Computed values

SrH4P2O6 [P-1], holes by HSE06 + spin-orbit coupling (remark: The holes are so heavy that they may hop rather than move in bands, which the calculation assumes) -> maximum power factor divided by relaxation time at room temperature 11 ×10¹⁰ W/(m K² s), maximum power factor divided by relaxation time at 600 K 14 ×10¹⁰ W/(m K² s), maximum power factor divided by relaxation time at 900 K 14 ×10¹⁰ W/(m K² s)
Ca₂MgMn₂O₈·2H₂O [P1̄] by r2SCAN+U -> average electron effective mass 3.90 m_0